Q: What does DFT-r2SCAN give for orthorhombic ZnSiN2 (space group Pna21)?
A: The volume of the conventional unit cell (Z = 4) is 164.7 Å³ and the volume per atom is 10.29 Å³.

Task: estimate the DFT-PBEsol result for TiVGe2 (space group P4/mmm).
Answer: cell volume V 63.91 Å³, number of atoms in the cell 4 and volume per atom 15.98 Å³

Q: What does PET-OMAD-S (machine-learned potential) give for BaPd2InAl (space group P4/nmm)?
A: The cell volume (10 atoms) is 221.4 Å³ and the volume per atom is 22.14 Å³.

Q: What does DFT-HSE06 give for Fe2SiO4 (space group Pnma)?
A: The conventional cell volume (Z = 4) is 307.7 Å³.

Q: What does MACE-MPA-0 (machine-learned potential) give for ScBa2NbO6 (space group P4/mmm)?
A: The unit cell volume is 145.7 Å³ and the number of atoms in the cell is 10.

Q: What does DFT-HSE06 give for Mo2WRu3Ni6 (space group C2/m)?
A: The unit cell volume is 295.0 Å³ and the number of formula units Z is 2.

Task: estimate the revTPSS result for Sc2GeTe (space group R-3m).
Answer: cell volume V (hexagonal axes, 12 atoms) 270.3 Å³

Task: estimate the DFT-r2SCAN result for Hf2Ru (space group P-3m1).
Answer: unit cell volume (6 atoms) 109.5 Å³

Q: What does DFT-r2SCAN give for Zn4BeO5 (space group P21)?
A: The unit cell volume is 211.4 Å³, the number of formula units Z is 2 and the volume per atom is 10.57 Å³.

Q: What does DFT-r2SCAN give for La6RuIr2Pd (space group R3)?
A: The unit cell volume (hexagonal axes, 30 atoms) is 900.6 Å³.

Q: What does Stillinger-Weber (force field) give for Zn3Hg2Te5 (space group R3m)?
A: The unit cell volume (hexagonal axes) is 911.1 Å³ and the number of formula units Z is 3.

Task: estimate the DFT-PBEsol result for SrPtZn (space group P4/nmm).
Answer: cell volume V (6 atoms) 133.1 Å³